Sn5S3Se2 (space group No. 166)
functional: WC
unit-cell volume (hexagonal axes, 30 atoms): 757.8 Å³

Ni8Ge2Si (space group C2/m)
functional: r2SCAN meta-GGA
unit-cell volume (22 atoms): 245.7 Å³

HoAgO2 (space group No. 166)
functional: r2SCAN meta-GGA
unit-cell volume (hexagonal axes, Z = 3): 194.4 Å³

SnGeSi2O8 (space group C2)
functional: rigid-ion Morse (force field)
unit-cell volume: 469.2 Å³
number of atoms in the cell: 24

Ge8SiC (space group No. 44)
functional: DFT (PBEsol)
unit-cell volume: 401.5 Å³
number of atoms in the cell: 20

BaAg2GeS4 (space group I-42m)
functional: r2SCAN+rVV10
unit-cell volume (16 atoms): 371.8 Å³
volume per atom: 23.24 Å³

U2V2C3 (space group No. 12)
functional: r2SCAN meta-GGA
unit-cell volume: 178.1 Å³
number of atoms in the cell: 14

Ta4AlC3 MAX phase
functional: AM05
unit-cell volume (Z = 2): 201.0 Å³